Computed values

With GFN1-xTB (tight binding), we obtain for Si3C (space group #115) a volume of the conventional unit cell (4 atoms) of 64.15 Å³.
With PET-MAD-S 1.6 (machine-learned potential), we obtain for Nb4Ru4CN3 (space group #107) a conventional cell volume of 289.2 Å³ and a number of formula units Z of 2.
Calculations on TaNbO4 (space group #113) with PET-OMat-S (machine-learned potential) yield a conventional cell volume (12 atoms) of 145.5 Å³ and a volume per atom of 12.12 Å³.
Calculations on NaY3Si4 (space group Pmmn) with r2SCAN meta-GGA yield a conventional cell volume of 354.1 Å³ and a number of atoms in the cell of 16.
Calculations on Ba2AlNbO6 (barium aluminum niobate) (space group #225) with DFT (PBEsol) yield a unit cell volume of 499.4 Å³, a number of formula units Z of 4 and a volume per atom of 12.49 Å³.
Calculations on Li4I3Br (space group #121) with r2SCAN+rVV10 yield a cell volume V of 484.8 Å³ and a number of atoms in the cell of 16.
With PET-OMat-S (machine-learned potential), we obtain for SrMgAg2Si2 (space group P-3m1) a cell volume (6 atoms) of 126.8 Å³.
Calculations on WO(P2O7) (space group #12) with r2SCAN+rVV10 yield a unit cell volume (44 atoms) of 533.7 Å³ and a volume per atom of 12.13 Å³.
Calculations on Al3NP2 (space group Imm2) with PBEsol+D3 yield a conventional cell volume (12 atoms) of 197.3 Å³.
Calculations on CdZnS2 (space group #160) with DFT (PBE) yield a cell volume V (hexagonal axes) of 277.1 Å³ and a number of formula units Z of 3.
With r2SCAN meta-GGA, we obtain for YbAu4 (space group I4/m) a cell volume of 190.6 Å³ and a number of atoms in the cell of 10.
Calculations on SrCd11Zn11BeO24 (space group #1) with B3LYP yield a unit cell volume of 683.0 Å³ and a number of atoms in the cell of 48.